BaSrTi2O6 [Pmm2]; GGA-PBEsol; unit cell volume (10 atoms) 122.0 Å³; volume per atom 12.20 Å³
Li3Au [Fm-3m]; PET-OMat-S (machine-learned potential); unit cell volume (16 atoms) 247.8 Å³
Al5PAs4 [Imm2]; HISS+SOC; unit cell volume 443.2 Å³; number of formula units Z 2
CaLuS2 [P63/mmc]; GGA-PBEsol; unit cell volume (8 atoms) 163.0 Å³
Cd [I4/mmm]; PET-MAD-S 1.6 (machine-learned potential); unit cell volume (2 atoms) 44.69 Å³; volume per atom 22.35 Å³
Ti2LiO4 spinel; r2SCAN+U; unit cell volume (Z = 8) 600.3 Å³
NiCuMn2Se4 [P-42m]; r²SCAN (remark: doubtful); unit cell volume (Z = 1) 190.9 Å³
TiRhYO5 [P4/nmm]; r²SCAN; unit cell volume (Z = 2) 195.0 Å³
SmKP2S6 [P21]; GGA-PBE; unit cell volume (Z = 2) 509.2 Å³; volume per atom 25.46 Å³
InRh2Y [Fm-3m]; r²SCAN; unit cell volume (16 atoms) 287.4 Å³
Ga2RaSe4 [Cccm]; r2SCAN+rVV10; unit cell volume (Z = 4) 839.4 Å³; volume per atom 29.98 Å³
ZnNa6S4 [P63mc]; r2SCAN+rVV10; unit cell volume (22 atoms) 463.1 Å³
wurtzite GaP; SevenNet-l3i5+D3(BJ) (machine-learned potential); unit cell volume (Z = 2) 80.82 Å³
α-cristobalite SiO2 [P41212]; BKS (force field); unit cell volume (Z = 4) 158.2 Å³
ordered Ge0.375Si0.625 [Pm]; GGA-PBE; unit cell volume 172.3 Å³; number of atoms in the cell 8
Ta4Ba3O12 [Im-3m]; r2SCAN+rVV10; unit cell volume 525.5 Å³; number of formula units Z 2